First-principles data

[SevenNet-0 (machine-learned potential)] Sr4HfZr3O12 in P4/m, No. 83: cell volume V = 285.4 Å³, number of formula units Z = 1
[MACE-MPA-0 (machine-learned potential)] ZrPdIn in Cmcm, No. 63: volume of the conventional unit cell = 236.3 Å³, number of atoms in the cell = 12
[DFT (r2SCAN)] TaV3Au8 in Immm, No. 71: unit cell volume = 407.9 Å³, number of formula units Z = 2
[DFT (r2SCAN)] MgZrRh2 in Fm-3m, No. 225: unit-cell volume (16 atoms) = 258.1 Å³
[DFT (PBEsol)] Ga2AlP2As in I-4m2: volume of the unit cell = 252.5 Å³, number of formula units Z = 2
[r2SCAN+rVV10] ZrGeTe3 in Pnma, No. 62: cell volume V = 638.0 Å³, number of formula units Z = 4
[DFT (LDA)] LiAsBr4 in C2/m: cell volume V (Z = 2) = 294.5 Å³
[DFT (LDA)] In3P2Sb in P3m1, No. 156: volume of the unit cell = 165.7 Å³, number of atoms in the cell = 6
[rVV10] Ga2B2N3As in Pmm2, No. 25: unit cell volume = 118.5 Å³, number of atoms in the cell = 8, volume per atom = 14.81 Å³
[DFT (PBEsol)] ZrTiGe2O8 in Immm: unit cell volume (24 atoms) = 252.6 Å³
[r2SCAN+rVV10] C14H8Cl3N3O5Pb in P-1, No. 2: volume of the conventional unit cell = 804.4 Å³, number of formula units Z = 2
[DFT (r2SCAN)] La4Ag3Au in P4/mmm, No. 123: unit cell volume (Z = 1) = 220.1 Å³